Computed values

struvite-type TlMgPO₄·6H₂O by HSE → computed Eg (direct) 6.22 eV, computed electronic band gap Eg with SOC included 5.72 eV, computed SOC-corrected minimum direct gap 5.83 eV
holmium oxide fluoride (space group R3̄m, #166) by r²SCAN → static dielectric constant 12
TbRh₃B (space group Pm3̄m, #221) by r²SCAN → Vzz at the Tb nucleus 0.00 ×10²¹ V/m², Vzz at the Rh nucleus -3.95 ×10²¹ V/m², electric field gradient asymmetry η at the rhodium nucleus 0.00, Vzz at the B nucleus 0.00 ×10²¹ V/m²
barium tantalum gallium silicate (space group P321, #150) by r²SCAN → bulk modulus divided by modulus of rigidity 2.06, speed of sound (longitudinal) 5.51 km s⁻¹, shear-wave speed cs 2.99 km s⁻¹, vm 3.34 km s⁻¹, characteristic Debye temperature Θ 409 K, κ_min 1.1 W m⁻¹ K⁻¹
V₁₈Cr₁₈Al₁₈C₁₇ (space group P3̄m1, #164), nonmagnetic calculation by r²SCAN → cell volume per atom 11 Å3/atom
BPSe₄ (space group I4̄, #82), Se_B⁰, 30-atom host supercell, chemical potentials taken from the elemental phases by GGA-PBEsol → E_f 2.4 eV
Nb₉Ni₄Si (space group I4/mcm, #140) by r²SCAN → enthalpy of formation -0.3 eV/atom
Fe0.75Co0.25Si (space group P213), random alloy by r²SCAN → heat of mixing 0.8 meV/atom, interaction parameter Ω 0.008 eV per shared site, crystal density 6.49 g/cm3, relative excess volume V^E/V_Vegard -0.2 %
PtCu₁₂Au₃ (space group P4/mmm, #123) by r²SCAN → modulus of rigidity (G) 59.5 GPa, E-modulus 160 GPa, Poisson's ratio σ 0.34, crystal density 12.5 g/cm3, bulk modulus 169 GPa, universal anisotropy index A^U 1.0
SrNiPtGe₂ (space group I4̄m2, #119) by r²SCAN → modulus of the nickel nuclear quadrupole coupling e²Qq/h 3.01 MHz, max. NQR freq. (Ni) 1.50 MHz, Vzz at the Ge nucleus 7.57 ×10²¹ V/m², modulus of the germanium nuclear quadrupole coupling e²Qq/h 35.9 MHz, max. NQR freq. (Ge) 5.98 MHz
TaPd₁₄Cu (space group P4/mmm, #123) by r²SCAN → mean net atomic charge of Ta from Bader analysis 1.69 e, mean net atomic charge of Pd from Bader analysis -0.14 e, mean net atomic charge of Cu from Bader analysis 0.32 e
Ti₆GeSb₂ (space group P6̄2m, #189) by r²SCAN → hyperbolic spectral bandwidth Δ(ħω) 0.00 eV, interband ε2 averaged over 800–2500 nm 43
LiGdHg₇Zn₇Se₈S₈ (space group Cm, #8) by r2SCAN+rVV10 → crystal density 6.24 g/cm3, decomposition energy ΔEd (compound minus competing phases) 123 meV/atom, atomisation energy per atom 2.83 eV/atom
Sr₂MgBiP (space group Cmc2₁, #36) by HSE06 + spin-orbit coupling → Seebeck coefficient along a at zero doping and T = 600 K -99 μV/K, Seebeck coefficient along a at zero doping and T = 900 K -130 μV/K, intrinsic Sbb(600 K) 210 μV/K, intrinsic Sbb(900 K) 144 μV/K, Sc (undoped, 600 K) 55 μV/K
Ag3RhF8 (space group C222) by r²SCAN → enthalpy of formation -1.4 eV/atom
Pu₂Rh₃Si (space group R3̄m, #166) by r²SCAN → computed E_gap 0.0 eV
Zn8SeTe7 (space group P3m1), -2% biaxial strain in the (10-10) plane by r²SCAN → computed E_gap 1.1 eV
Li₃W(PO₄)₂ (space group C2/m, #12) by r2SCAN+U → Vzz at the W nucleus 9.03 ×10²¹ V/m², electric field gradient asymmetry η at the tungsten nucleus 0.73, Vzz at the P nucleus -2.64 ×10²¹ V/m², electric field gradient asymmetry η at the phosphorus nucleus 0.01
ScZr (space group C2/m, #12) by r²SCAN → cell volume per atom 24 Å3/atom
HfZr₂N₄ (space group C2/m, #12), temperature: 300 by r²SCAN → largest principal value of the r2SCAN BTE lattice thermal conductivity tensor at room temperature 14.72 W m⁻¹ K⁻¹, Tr(κL)/3 of the isotopically pure material at room temperature (BTE, r2SCAN functional) 9.44 W m⁻¹ K⁻¹, four-phonon contribution to the total scattering rate of heat-carrying phonons at room temperature (BTE, r2SCAN) 11.7 %, phonon mean free path at 50% cumulative lattice thermal conductivity at room temperature (BTE, r2SCAN) 12.6 nm, BTE-calculated LTC along the a axis at room temperature using r2SCAN 7.19 W m⁻¹ K⁻¹, κph(300 K) parallel to b from the Peierls–Boltzmann equation at the r²SCAN level 14.72 W m⁻¹ K⁻¹
Y3AgSiSe7 (space group P63) by HSE → computed Eg (direct) 2.63 eV, computed electronic band gap Eg with SOC included 2.32 eV
PtCoO₂(011̄2)/cubic BN(110) by r2SCAN+rVV10 (remark: this method failed a lab check: work of separation) → work of separation 0.95 J/m²
CoPdTeO₆ (space group P3̄1c, #163), at 300 kelvin by r2SCAN+U → median heat-carrier speed in the least thermally conductive direction 2.2 km s⁻¹, median phonon lifetime (heat-carrying modes, minimum-κ direction) 16 ps
HfIr₃(110)/Cu₂GeSe₃(010) by r2SCAN+rVV10 → smallest cross-interface atomic separation 2.38 Å, interface dipole Δ -0.05 eV